CuIn0.625B0.375S2 (I-42d, #122), random solid solution / r2SCAN meta-GGA / mean first-shell distance R for In–S pairs: 2.46 Å / mean first-shell distance R for B–S pairs: 1.99 Å
YV0.25Fe0.75O3 (Pnma, #62), random solid solution / r²SCAN+U / mean first-shell distance R for V–O pairs: 2.01 Å / mean first-shell distance R for Fe–O pairs: 2.02 Å
Al0.5Ga0.5N (P63mc, #186), random solid solution / r2SCAN meta-GGA / mean first-shell distance R for Al–N pairs: 1.89 Å / mean first-shell distance R for Ga–N pairs: 1.95 Å
Cr0.75Mn0.25Au4 (I4/m), random alloy / r2SCAN meta-GGA / mean first-shell distance R for Cr–Au pairs: 2.88 Å / mean first-shell distance R for Mn–Au pairs: 2.88 Å
ZnSnSb0.5P1.5 (I-42d, #122), random solid solution / r²SCAN+rVV10 / mean first-shell distance R for Zn–Sb pairs: 2.60 Å / mean first-shell distance R for Zn–P pairs: 2.39 Å / mean first-shell distance R for Sn–Sb pairs: 2.76 Å / mean first-shell distance R for Sn–P pairs: 2.54 Å
Ge0.75Pt0.25O2 (P42/mnm, #136), random solid solution / r2SCAN meta-GGA / mean first-shell distance R for Ge–O pairs: 1.90 Å / mean first-shell distance R for Pt–O pairs: 1.98 Å
Pt0.75Ni0.25Te2 (P-3m1), random alloy / r²SCAN+rVV10 / mean first-shell distance R for Pt–Te pairs: 2.69 Å / mean first-shell distance R for Ni–Te pairs: 2.61 Å
MoC0.5P0.5 (P-6m2, #187), random solid solution / r2SCAN meta-GGA / mean first-shell distance R for Mo–C pairs: 2.28 Å / mean first-shell distance R for Mo–P pairs: 2.39 Å
In0.967B0.033N (P63mc, #186), random solid solution / r2SCAN meta-GGA / mean first-shell distance R for In–N pairs: 2.16 Å / mean first-shell distance R for B–N pairs: 1.67 Å
In0.631Al0.369P (F-43m, #216), random solid solution / r²SCAN+rVV10 / mean first-shell distance R for In–P pairs: 2.54 Å / mean first-shell distance R for Al–P pairs: 2.39 Å